Simulation summary

formula & symmetry & theory & result \\
\hline
ZnNiPtAl & I$\bar{4}$m2 & HSE12 & calculated bandgap energy 0.00 eV \\
ZnBa$_2$ & I4/mcm & HSE06 & lowest zone-center optical phonon frequency (negative if imaginary) 37.82 cm^-1 \\